As2Se3 (P2_1/c) by PBE+D3(BJ) => volume of the unit cell (20 atoms) 478.6 Å³
CdMg2S3 (Fdd2) by r²SCANh => volume of the unit cell 2253 Å³, number of formula units Z 16
Pd2Ni3Co (C2/m) by r²SCAN => volume of the unit cell 147.2 Å³, number of formula units Z 2
Sn4PtPd3 (Pm) by r²SCAN => volume of the unit cell 156.0 Å³, number of atoms in the cell 8, volume per atom 19.50 Å³
Ga2AuPt4La (R-3m) by PET-OMat-S (machine-learned potential) => volume of the unit cell (hexagonal axes, Z = 3) 454.4 Å³
Fe2Mg7O9 (C2) by r²SCAN+U => volume of the unit cell (Z = 2) 343.1 Å³, volume per atom 9.530 Å³
Mg2Ni3Y3N2 (R-3m) by GGA-PBEsol => volume of the unit cell (hexagonal axes, Z = 6) 974.8 Å³
Al6CuAgCo2 (P3m1) by GGA-PBEsol => volume of the unit cell 146.4 Å³, number of formula units Z 1, volume per atom 14.64 Å³
LaSb2 (Cmce) by r²SCAN => volume of the unit cell 748.6 Å³, number of formula units Z 8, volume per atom 31.19 Å³
InAu4Ag (P-6m2) by GGA-PBEsol => volume of the unit cell (Z = 1) 106.6 Å³
InAu2Pr (Fm-3m) by PET-OMat-S (machine-learned potential) => volume of the unit cell (Z = 4) 369.5 Å³, volume per atom 23.09 Å³
PtUGe (Pnma) by r²SCAN => volume of the unit cell (Z = 4) 241.1 Å³
CsClO4 (P4/n) by r²SCAN => volume of the unit cell (12 atoms) 218.8 Å³
InFe2Tm (Fm-3m) by r²SCAN+rVV10 (remark: doubtful) => volume of the unit cell (16 atoms) 275.7 Å³
chalcopyrite CuInSe2 (I-42d) by PBE0 => volume of the unit cell (16 atoms) 397.1 Å³
Li2KCsCl4 (Cmmm) by HSE => volume of the unit cell 481.1 Å³, number of formula units Z 2